Simulation summary

According to r²SCAN+rVV10 shifted to the HSE06 gap, C10H16CdN2O4S4 (P-1) has a n (λ = 589 nm, E at 21° to c) of 1.66, a refractive index at 589 nm for light polarized at 53° to b of 1.69 and a refractive index nearly perpendicular to (100) at a wavelength of 589 nm of 1.93. According to r²SCAN shifted to the HSE06 gap, RbNa2BN2 (I4/mmm) has an ordinary index no at 589 nm (E ⊥ c) of 1.76 and a refractive index along the c axis at 589 nm of 1.95. According to r²SCAN shifted to the HSE06 gap, CuZnPtO4 (Imma) has a refractive index for 589 nm light polarised parallel to the a-axis of 2.49, an index of refraction along b at a wavelength of 589 nm of 2.57 and a refractive index along the c axis at 589 nm of 2.40. At the r²SCAN shifted to the HSE06 gap level, Cs2SeOF4 (Cmcm) shows a refractive index for 589 nm light polarised parallel to the a-axis of 1.65, an index of refraction along b at a wavelength of 589 nm of 1.58 and a refractive index along the c axis at 589 nm of 1.64. At the r²SCAN shifted to the HSE06 gap level, Dy3Si2O6Cl5 (C2/m) shows a refractive index n at 6° from [100] (λ = 589 nm) of 1.73, a refractive index at 589 nm nearly normal to the ab plane of 1.74 and an index of refraction along b at a wavelength of 589 nm of 1.79. According to r²SCAN shifted to the HSE06 gap, CsNaPuF6 (P-31c) has an ordinary index no at 589 nm (E ⊥ c) of 1.42 and a refractive index along the c axis at 589 nm of 1.40. At the r²SCAN+rVV10 shifted to the HSE06 gap level, C5H5AgClN3O3 (P21212) shows a refractive index for 589 nm light polarised parallel to the a-axis of 1.77, an index of refraction along b at a wavelength of 589 nm of 1.82 and a refractive index along the c axis at 589 nm of 1.92. At the r²SCAN+rVV10 shifted to the HSE06 gap level, C19H12ClF3O3 (P-1) shows a refractive index n at 36° from [100] (λ = 589 nm) of 1.53, a refractive index at 589 nm for light polarized at 33° to b of 1.92 and a n (λ = 589 nm, E at 30° to c) of 2.31. At the r²SCAN+U+rVV10 shifted to the HSE06 gap level, Cs4FeSbCl12 (P4/mmm) shows an ordinary index no at 589 nm (E ⊥ c) of 1.96 and a refractive index along the c axis at 589 nm of 1.98. According to r²SCAN+rVV10 shifted to the HSE06 gap, LiTlTe2 (I-42d) has an ordinary index no at 589 nm (E ⊥ c) of 4.27 and a refractive index along the c axis at 589 nm of 4.02. According to r²SCAN shifted to the HSE06 gap + spin-orbit coupling, GeSb4Se7 (P-3m1) has an ordinary index no at 589 nm (E ⊥ c) of 5.38 and a refractive index along the c axis at 589 nm of 6.27. At the r²SCAN+U shifted to the HSE06 gap level, BiNiPtO6 (P42nm) shows an ordinary index no at 589 nm (E ⊥ c) of 3.37 and a refractive index along the c axis at 589 nm of 3.16. At the r²SCAN+rVV10 shifted to the HSE06 gap level, V2O4(SO4) (Pnma) shows a refractive index for 589 nm light polarised parallel to the a-axis of 2.30, an index of refraction along b at a wavelength of 589 nm of 2.21 and a refractive index along the c axis at 589 nm of 2.24. At the r²SCAN shifted to the HSE06 gap level, Nb2NiRuSn2 (I-42d) shows an ordinary index no at 589 nm (E ⊥ c) of 5.31 and a refractive index along the c axis at 589 nm of 5.50. According to r²SCAN shifted to the HSE06 gap, Mg2H3F (Cmcm) has a refractive index for 589 nm light polarised parallel to the a-axis of 1.73, an index of refraction along b at a wavelength of 589 nm of 1.66 and a refractive index along the c axis at 589 nm of 1.72. At the r²SCAN shifted to the HSE06 gap level, MgThUO6 (P-31c) shows an ordinary index no at 589 nm (E ⊥ c) of 2.08 and a refractive index along the c axis at 589 nm of 2.04.